Q: What does GGA-PBEsol give for bcc tungsten (+2% biaxial (111) strain at constant perpendicular cell length)?
A: The ρλ figure of merit for basal-plane transport is 8.680 10⁻¹⁶ Ω m², the ρλ along the c-axis is 8.483 10⁻¹⁶ Ω m², the strain energy Es is 27.87 meV per atom and the mean in-plane stress (negative in compression) is 13.51 GPa.